Computed values

[r2SCAN + SOC] BaCaZnP2 (Cmc2_1, no. 36) (remark: The undoped crystal's own electrons and holes change the coefficient by 10 μV/K or more up to 10¹⁸ per cm³ at 900 K, and the second set's often at heavier doping and lower temperature too. Those values hang on the gap, and on giving electrons and holes the same relaxation time. r2SCAN usually makes a gap too narrow. HSE06 gives these bands a gap of 1.18 eV): intrinsic electrical conductivity divided by the relaxation time at 600 K = 0.0012 ×10¹⁸ per Ω m s, intrinsic electrical conductivity divided by the relaxation time at 900 K = 0.037 ×10¹⁸ per Ω m s